diffusion Monte Carlo on cohesion (with LDA's fixed nodes, against r2SCAN) predicts that Sr4As2O [I4/mmm, No. 139] has a DMC correction to E_coh of -0.10 eV per atom.
diffusion Monte Carlo on cohesion (with LDA's fixed nodes, against r2SCAN+rVV10) predicts that 1T-Sc2CCl2 [P-3m1, No. 164] has a DMC correction to E_coh of -0.27 eV per atom.
diffusion Monte Carlo on cohesion (with LDA's fixed nodes, against r2SCAN+rVV10) gives CsClF2 [I4/mcm, No. 140] a DMC correction to E_coh of -0.17 eV per atom.